With r2SCAN+rVV10, we obtain for monoclinic MnBaSe₂ (space group P2₁/c) a ΔH_f of -1.65 eV per atom.
With optB88-vdW, we obtain for tetragonal ZrNbGe₂As₂ (space group P4mm) a ΔH_f of -0.54 eV per atom.
With r²SCAN, we obtain for monoclinic Y₂AsN₃ (space group Cm) a ΔH_f of -1.10 eV per atom.
Calculations on monoclinic ZnIr₂La₂ (space group C2/c) with r²SCAN yield a ΔH_f of -0.73 eV per atom.
Calculations on YNi2Zn3 (space group P6/mmm) with SevenNet-l3i5 (machine-learned potential) yield a ΔH_f of -0.41 eV per atom.
With r²SCAN, we obtain for RuNb2O5 (space group Cmcm) a ΔH_f of -2.00 eV per atom.
Calculations on orthorhombic ordered Mg₂.₅Zn₀.₅Al (space group Cmcm) with r²SCAN yield a ΔH_f of 0.02 eV per atom.
Calculations on hexagonal TaScN₂ (space group P6₃/mmc) with MACE-MPA-0 (machine-learned potential) yield a ΔH_f of -1.71 eV per atom.